Computed values

DFT-HSE06 predicts that In4Ga3P3As4 in R3m, no. 160 (under uniaxial strain of -1.5% in the [0001] direction) has a calculated band gap of 0.76 eV.

PET-OMat-S (machine-learned potential) gives Sc2Fe7 in C2/m, no. 12 a bulk modulus of 104 GPa.